At the MACE-MPA-0 (machine-learned potential) level, KAgMnCl6 [P312, #149] shows a unit cell volume of 269.9 Å³ and a number of formula units Z of 1. At the DFT (r2SCAN) level, ReMnGe2 [Pmc21, #26] shows a unit cell volume (8 atoms) of 122.2 Å³. According to DFT-PBEsol, Ba4SeSH4 [Cmmm, #65] has a unit cell volume (20 atoms) of 450.0 Å³ and a volume per atom of 22.50 Å³. According to PET-OMat-S (machine-learned potential), low cristobalite (silica) has a volume of the unit cell (12 atoms) of 183.3 Å³. At the DFT-PBEsol level, LiNbS3 [R-3, #148] shows a unit cell volume (hexagonal axes) of 566.7 Å³ and a number of atoms in the cell of 30. At the PET-OMat-S (machine-learned potential) level, ZrFe2Sn [Fm-3m] shows a unit-cell volume (16 atoms) of 242.9 Å³. According to Stillinger-Weber (force field), cadmoselite (cadmium selenide) has a unit cell volume (4 atoms) of 110.7 Å³. At the DFT (r2SCAN) level, Ni [R-3m] shows a unit cell volume (hexagonal axes, 9 atoms) of 94.97 Å³. At the hybrid DFT (HSE06) level, ZnWN2 [R3m, #160] shows a unit cell volume (hexagonal axes, 24 atoms) of 251.0 Å³. At the PBEsol0 level, MgPb4SSe4 [R3m, #160] shows a volume of the unit cell (hexagonal axes) of 1014 Å³, a number of formula units Z of 3 and a volume per atom of 33.81 Å³. At the AM05 level, Sb4AlNAs4 [I-4] shows a conventional cell volume of 475.3 Å³ and a number of formula units Z of 2. At the SG4 level, MgZn3SeTe3 [R3m, #160] shows a unit cell volume (hexagonal axes) of 660.4 Å³ and a number of formula units Z of 3. According to DFT-PBE, calcite-type AlBO3 [R-3c] has a cell volume (hexagonal axes) of 244.5 Å³ and a number of atoms in the cell of 30. According to PET-MAD-S 1.6 (machine-learned potential), Pd4Ag2Au3 [Immm] has a unit-cell volume (Z = 2) of 294.6 Å³. At the DFT (LDA) level, BAl5N5P [P3m1] shows a volume of the unit cell (Z = 1) of 127.0 Å³ and a volume per atom of 10.59 Å³. At the r2SCAN0 level, BaCuPO4 [I-4, #82] shows a cell volume of 231.4 Å³, a number of formula units Z of 2 and a volume per atom of 16.53 Å³.